First-principles data

Calculations on NiPS3 (R-3, #148) with HSE06 yield a computed layer band gap of 3.05 eV.
With HSE06, we obtain for FrAlS2 (C2/c, #15) (at the lattice parameters of FrGaS2) a computed smallest direct gap of 4.119 eV.
Calculations on La2ThPuSe4 (P2/m) with r2SCAN+rVV10 yield a states at Fermi level with spin-orbit coupling of 0.66 per eV per atom.
Calculations on BaCu3O4 (Cmmm, #65) (+1.5% strain applied along the [001] axis) with PBEsol yield a lowest optical phonon at the zone centre (negative if imaginary) of 100.8 cm⁻¹.
Calculations on a Tb-on-Sm substitution (Tb(Sm)) in CsSmSiS4 (P2_12_12_1, #19) (defect formation energy minimized over growth conditions) with r2SCAN+rVV10 with HSE06 band edges yield a formation energy with Fermi level in mid gap of -0.01 eV.
With r2SCAN+rVV10, we obtain for K6ZnP5 (Pmmn, #59) a states at the Fermi level of 0.13 per eV per atom.
Calculations on TiVB4 (P6/mmm, #191) with r2SCAN with the coupling to phonons yield a Sommerfeld coefficient γ in r2SCAN, with any correction for spin-orbit coupling of 5.74 mJ/(mol K²).
With r²SCAN, we obtain for the (211) surface of Zr6CN2 (P42/mnm) a surface energy of 2.2 J/m2.
Calculations on interstitial N in Sr2TaN3 (C2/c) with HSE06 (remark: further charges may be stable) yield a transition level above valence band (-1/-3) of 3.20 eV and a transition level below conduction band (-1/-3) of 0.31 eV.
With HSE06, we obtain for Ag2GaBSe4 (P1, #1) a computed least direct gap of 2.07 eV.
With r2SCAN+U, we obtain for Sr2MnTaO6 (P2_1/c, #14) a field gradient Vzz (Sr) of -3.02 ×10²¹ V/m², a field gradient's asymmetry (Sr) of 0.70, a quadrupole coupling size (Sr) of 22.3 MHz, a highest NQR line (Sr) of 3.57 MHz, a field gradient Vzz (Mn) of -3.62 ×10²¹ V/m² and a field gradient's asymmetry (Mn) of 0.09.
With r²SCAN, we obtain for TiPd2Pt9 (P4/mmm, #123) an electrons per atom (filled shells, Ti 3d) of 2.7, a band centre from the Fermi level (filled shells, Ti 3d) of -3.17 eV, an electrons per atom (filled shells, Pd 4d) of 9.3, a band centre from the Fermi level (filled shells, Pd 4d) of -2.74 eV, an electrons per atom (filled shells, Pt 5d) of 8.9 and a band centre from the Fermi level (filled shells, Pt 5d) of -3.50 eV.
Calculations on Sc5MnRh6 (Immm, #71) with r²SCAN (remark: metallic, and in good metals electrons carry most of the heat) yield a bulk over shear modulus of 2.28, a longitudinal sound speed of 5.60 km/s, a transverse sound speed of 2.95 km/s, a mean sound speed of 3.29 km/s, a Debye temperature of 388 K and a minimum lattice thermal conductivity of 1.0 W/(m K).
Calculations on the (100) surface of TiNb3Te3I5 (Cm) with r2SCAN+rVV10 yield a surface energy of 0.1 J/m2.
With r²SCAN, we obtain for Ce3Si2 (P4/mbm, #127) a volume of 26 Å³/atom.
Calculations on Ca5Ta4O15 (P-3c1, #165) with r2SCANh yield a computed band gap of 4.8 eV.